Computed values

- orthorhombic CSiTi$_2$ [Pmn2$_1$]: GGA-PBEsol Debye characteristic temperature from elastic data 680.1 K
- amorphous O$_{66.67}$Zr$_{33.33}$, substitutional Y impurity at the Zr site (Y$_\text{Zr}$), mean over sites, Fermi level at the valence band's top, against hcp Y and ω-Zr: r²SCAN (remark: the same calculation in HSE06 failed its lab check; a learned potential made the glass) formation energy in charge state 0 2.17 eV, formation energy in charge state -1 2.48 eV
- P-3m1 BaMg2P2(0001) on F-43m InP(111)A, fit 3: r2SCAN+rVV10 work of interfacial separation 1.34 J/m2, shortest distance across the interface 2.58 Å, potential step due to the interface dipole -0.819 eV
- tetragonal Ag$_7$SnSr$_2$ [P$\bar{4}$m2]: r²SCAN ΔH$_f$ -0.18 eV per atom